Computed values

Task: estimate the r²SCAN+rVV10 result for Ba$_2$SbAs [No. 19].
Answer: unit-cell volume 630.7 Å³ and number of formula units Z 4